{"formula": "diamond cubic Si", "sg": "#227", "case": "N_Si–As_Si center", "xc": "HSE06 hybrid DFT", "net spin magnetic moment ms at defect charge 0 [μB]": 0}
{"formula": "Cs₃F₉HgMg₂", "sg": "#164", "xc": "r2SCAN meta-GGA", "average electron effective mass [m_e]": 0.93}
{"formula": "AsCaO₅Sc", "sg": "#15", "xc": "r2SCAN meta-GGA", "3d orbital population per Sc atom (occupied states)": 1.2, "Sc 3d-band center vs. VBM (occupied states) [eV]": -2.50, "4s orbital population per As atom (occupied states)": 0.5, "As 4s-band center vs. VBM (occupied states) [eV]": -8.94, "4p orbital population per As atom (occupied states)": 1.2, "As 4p-band center vs. VBM (occupied states) [eV]": -5.45}
{"formula": "As₄CdIn₄S", "sg": "#160", "case": "N_S", "xc": "r²SCAN+rVV10 with HSE06 band edges", "acceptor level (0/-1) above Ev [eV]": 0.04, "acceptor level (0/-1) below Ec [eV]": 0.44}